Simulation summary

Formula  Space group  Theory  Energy above hull [meV/atom]  Cohesive energy [eV/atom]  Density [g/cm³]
C18H12O14Y2  P-1, no. 2  r2SCAN+rVV10  135  5.67  2.14